B3 CaO was studied in HSE06 (remark: doubtful: it includes the strain energy of another functional's geometry), where its energy relative to the rocksalt structure equals 213.7 meV/atom.